DFT results

compound  symmetry  method  result
ordered Cs<sub>0.5</sub>Rb<sub>0.25</sub>K<sub>0.25</sub>Cl  P2/m  PBEsol+D3(BJ)  volume of the unit cell (8 atoms) 280.1 Å³; volume per atom 35.01 Å³
Y<sub>4</sub>S  R-3m  r2SCAN  volume of the unit cell (hexagonal axes) 442.7 Å³; number of formula units Z 3; volume per atom 29.51 Å³
CsY<sub>30</sub>N<sub>30</sub>  C2/m  r²SCAN+rVV10  unit cell volume (122 atoms) 1845 Å³; volume per atom 15.12 Å³
Ti<sub>4</sub>GeC<sub>3</sub> MAX phase  -  r2SCAN  unit cell volume 187.8 Å³; number of formula units Z 2
HfWN<sub>2</sub>  P3m1  PBEsol  unit cell volume 51.67 Å³; number of formula units Z 1
ordered Lu<sub>2</sub>W<sub>1.5</sub>Mo<sub>1.5</sub>O<sub>12</sub>  P2<sub>1</sub>2<sub>1</sub>2  r2SCAN  volume of the conventional unit cell 1364 Å³; number of atoms in the cell 68; volume per atom 20.06 Å³
CrAu<sub>4</sub>  C2/m  HSE06  unit cell volume (Z = 2) 172.5 Å³
Co2NiAl  P4/mmm  HSEsol  cell volume V (Z = 1) 45.08 Å³
Ti2N2O  Cmc21  PBE  unit cell volume 333.3 Å³; number of atoms in the cell 20; volume per atom 16.66 Å³
CeTh<sub>2</sub>O<sub>6</sub>  Immm  r2SCAN  cell volume (18 atoms) 256.3 Å³; volume per atom 14.24 Å³
TiMo<sub>2</sub>  Fmmm  r2SCAN  unit cell volume (12 atoms) 189.9 Å³
NiCuSn<sub>4</sub>  P4/mmm  SevenNet-0 (machine-learned potential)  unit cell volume (Z = 1) 131.9 Å³
Ba<sub>2</sub>SnTe<sub>4</sub>  I4/mmm  PET-OMAD-S (machine-learned potential)  unit cell volume (Z = 2) 544.2 Å³
Pd<sub>3</sub>Cu<sub>5</sub>  Cmmm  EAM (force field)  unit cell volume (16 atoms) 209.6 Å³
ZnHfN2  I-42d  r2SCAN  unit cell volume 214.8 Å³; number of atoms in the cell 16
MnSb<sub>4</sub>Se<sub>7</sub>  C2/m  r²SCAN+rVV10  unit cell volume (Z = 2) 636.5 Å³
RaCu3O4  Cmmm  r2SCAN  volume of the conventional unit cell (16 atoms) 253.0 Å³
beryllium sulphate (BeSO<sub>4</sub>)  F-43m  r2SCAN  conventional cell volume 354.0 Å³; number of atoms in the cell 24
Pt<sub>5</sub>Ga  P-62m  r²SCAN-L  unit cell volume (Z = 1) 93.22 Å³
SrZnAl<sub>2</sub>As  P3m1  r2SCAN  volume of the conventional unit cell (5 atoms) 115.7 Å³
CeCoSi  P4/nmm  PBEsol  unit cell volume 104.3 Å³; number of formula units Z 2
RbCu<sub>2</sub>Si  R-3m  PBEsol  unit cell volume (hexagonal axes, Z = 3) 268.9 Å³
Cr<sub>8</sub>C<sub>7</sub>P  C2  PBEsol  volume of the unit cell (Z = 2) 266.0 Å³; volume per atom 8.311 Å³
Cu<sub>2</sub>NiCo  P4/mmm  HSE06  unit cell volume 48.21 Å³; number of atoms in the cell 4; volume per atom 12.05 Å³